Formula & Theory & Volume of the unit cell [Å³] & Number of atoms in the cell & Volume per atom [Å³] \\
\hline
Heusler GaMnRu$_2$ & HSE06 & 214.1 & 16 & 13.38 \\